MnCu3Al4 in P4/mmm, #123 was studied in r²SCAN, where its volume per atom equals 13 A^3/atom.
ZrTaNb in P3m1, #156 was studied in SevenNet-0 (machine-learned potential), where its volume per atom equals 20 A^3/atom.
Within r²SCAN, Fe3Ir4Si in I4/mmm, #139 is found to have a volume per atom of 13 A^3/atom.
AgIrS2 in P-3m1, #164 was studied in TM, where its volume per atom equals 17 A^3/atom.